Simulation summary

According to DFT (r2SCAN), SrZnAl3 in Cmcm, #63 has a real part of the relative permittivity at 633 nm of 3.4 and an ε″(633 nm) of 29. According to r2SCAN+D3(BJ)-ATM, a neutral V_Cu center (site 2 of 2) in Cu3AlS4 in I-42m, #121 (40-atom supercell, elemental reference states) has a defect formation enthalpy ΔH_f of 1.9 eV.